First-principles data

AlPt$_4$Ta (space group F-43m) by EAM (force field) => unit cell volume (Z = 4) 398.2 Å³